DFT results

compound & symmetry & system & method & remark & result \\
\hline
MAX-phase GaMo₂C & - & T = 300 K & r2SCAN & - & median mean free path of heat-carrying phonons 12 nm; median heat-carrier speed 2.5 km/s; median τ of heat-carrying phonons 5.4 ps \\
FeTe & #67 & (0 0 1) slab, top layer Te, then 2 Fe, from the bulk band edges & r2SCAN+rVV10 & - & conduction band minimum below the vacuum level 4.11 eV \\
Co₄Zr₄Si₇ & #139 & - & r2SCAN & - & lightness (L*) 73; a* 0.00; color parameter b* 0.00; C* 0.00 \\
RuNdBa₂O₆ & #225 & - & r2SCAN & - & total mag. moment w/o 4f contribution 0.00 μB per formula unit \\
InSe & #140 & - & r2SCAN+rVV10 & - & principal component of the electric field gradient at the selenium site -16.9 ×10²¹ V/m²; η_Q(Se) 0.42 \\
RbSrSb & P4/nmm & - & WC & - & calculated minimum direct band gap 1.221 eV \\
AlNaB₁₄ & #74 & - & r2SCAN & - & b-axis hole effective mass 0.59 m0; hole mass along the a-axis 0.94 m0; hole eff. mass (c direction) 1.2 m0 \\
Sn4GeS4Se6 & Cm & sheet, 2 layers & r2SCAN+D3(BJ)-ATM & - & cleaving energy 0.25 J m-2 \\
Mg2ZrPt & Cmcm & - & r2SCAN & - & principal component of the electric field gradient at the magnesium site -1.52 ×10²¹ V/m²; η_Q(Mg) 0.62; Mg quadrupolar coupling magnitude 7.31 MHz; Mg NQR frequency ν_NQR (highest line) 2.06 MHz; principal component of the electric field gradient at the zirconium site 11.8 ×10²¹ V/m²; η_Q(Zr) 0.39 \\
RbPaTe2Cl & P21/m & - & r2SCAN+rVV10 & - & energy above hull (E_hull) 23 meV/atom; E_coh per atom 4.32 eV/atom; crystallographic density D_x 5.20 g/cm3; DFT+SOC formation energy -1.513 eV/atom \\
InBi₃Se₆ & #36 & - & r2SCAN+rVV10 & - & electron effective mass along a 0.18 m0; conduction-band effective mass along b 0.38 m0; effective electron mass in the c direction 2.9 m0 \\
CaMn2O8 & P-3m1 & - & optB86b-vdW+U & without LO-TO splitting & highest optical phonon frequency at Γ 987 cm^-1 \\
Ag₂SrGeS₄ & #31 & - & r2SCAN+rVV10 & - & average volume per atom 23.5 Å³ per atom \\
MoTlH₂Cl₈ & #2 & - & r2SCAN+U+rVV10 & - & size of the spin moment per molybdenum atom with spin-orbit interaction included 0.77 μB; spin contribution to the total magnetic moment with SOC 1.00 μB per formula unit \\
amorphous Hf74Al26 oxynitride with 34% N & - & - & r2SCAN+rVV10 & a learned potential made the glass; this method failed its lab check; its conductivities tend to be low & Allen-Feldman thermal conductivity at 100 K 0.372 W/(m K); Allen-Feldman thermal conductivity at 150 K 0.518 W/(m K); Allen-Feldman thermal conductivity at 200 K 0.635 W/(m K); Allen-Feldman thermal conductivity at 250 K 0.724 W/(m K); Allen-Feldman thermal conductivity at 400 K 0.876 W/(m K); Allen-Feldman thermal conductivity at 500 K 0.925 W/(m K) \\
Ga₂InLa₂ & #65 & - & r2SCAN & - & average volume per atom 26.5 Å³ per atom \\